Q: What does HSE06 give for the (010) surface of NiNb2O6 (Pbcn) (ending in 6 O over Ni, from the bulk band edges)?
A: The VBM depth below vacuum is 8.92 eV.

Q: What does r2SCAN+D3(BJ) give for the (11-20) surface of ZnInPS (R3m) (12.0 Å film)?
A: The VBM depth below vacuum is 5.71 eV.

Q: What does r2SCAN give for a (112̄0) slab of BaGe₇P₁₂ (R3̄) (outermost layer P, subsurface P and BaGe, from the bulk band edges)?
A: The VBM depth below vacuum is 4.91 eV.

Q: What does r2SCAN give for a (010) slab of Mg₁₄CdZnO₁₆ (Pmmm) (outermost layer Mg₃CdO₄, subsurface Mg₄O₄, from the bulk band edges)?
A: The VBM depth below vacuum is 3.65 eV.

Q: What does PBEsol give for a (001) slab of nickel tungsten oxide (NiWO₄) (P2₁/c) (slab thickness = 5.0 Å)?
A: The VBM depth below vacuum is 6.25 eV.

Q: What does r2SCAN+rVV10 give for the (111) surface of Cs2AgSbCl6 double perovskite (Fm-3m)?
A: The VBM depth below vacuum is 5.19 eV.

Q: What does HSE06 give for a (010) slab of andalusite (Al₂SiO₅) (outermost layer AlO₂ (out of AlO₄), subsurface a half layer of Si, 2 O (out of AlO₄) and O, from the bulk band edges)?
A: The VBM depth below vacuum is 8.21 eV.

Q: What does r2SCAN give for a (001) slab of stannite copper cobalt tin sulphide (outermost layer a half layer of Cu, subsurface 2 S, from the bulk band edges)?
A: The VBM depth below vacuum is 5.06 eV.

Task: estimate the HSE06 result for a (2̄12) slab of CoAuF₆ (P1̄) (outermost layer a half layer of F, subsurface a half layer of F and F, from the bulk band edges).
Answer: VBM depth below vacuum 10.65 eV

Q: What does HSE06 give for the (10-10) surface of CdZn4S5 (P3m1) (ending in Cd2Zn3S5 over Zn5S5, from the bulk band edges)?
A: The VBM depth below vacuum is 6.23 eV.

Q: What does r2SCAN+rVV10 give for a (101̄1) slab of rubidium magnesium trichloride (RbMgCl₃) (P6₃/mmc) (outermost layer Cl (out of RbCl₃), subsurface RbCl, from the bulk band edges)?
A: The VBM depth below vacuum is 7.20 eV.

Q: What does SCAN+rVV10 give for a (001) slab of SrSnF₆ (Fm3̄m) (slab thickness = 8.7 Å)?
A: The VBM depth below vacuum is 9.68 eV.

Q: What does r2SCAN give for the (011) surface of Mn3O2Te (Ibam)?
A: The VBM depth below vacuum is 4.78 eV.

Task: estimate the PBEsol+D3 result for the (001) surface of Ca5Se4Te (I4/m) (6.0 Å film).
Answer: VBM depth below vacuum 4.79 eV

Task: estimate the HSE06 result for a (201) slab of TeSe₂ (C2) (outermost layer a half layer of Te, subsurface Se, from the bulk band edges).
Answer: VBM depth below vacuum 5.28 eV

Q: What does HSE06 give for a (010) slab of BaPdCl₄ (Pbcn) (slab thickness = 12.4 Å)?
A: The VBM depth below vacuum is 6.94 eV.